Calculated properties

When F on O's site in MoO3 (Pna21) (site 4a at 0.2 0.29 0.46) is calculated with HSE06 (remark: further charges may be stable), the E(+/0) - E_VBM is 2.76 eV and the E_CBM - E(+/0) is 0.31 eV. When a Ni atom occupying a Zn lattice site in triclinic AgZn3GaS5 (P1) (Wyck. 1a, frac. coords. 0.01 0.79 0.41) is calculated with r2SCAN with HSE06 band edges (remark: further charges may be stable), the E(+/0) - E_VBM is 0.32 eV, the E_CBM - E(+/0) is 2.54 eV, the E(0/-) - E_VBM is 1.92 eV and the E_CBM - E(0/-) is 0.93 eV.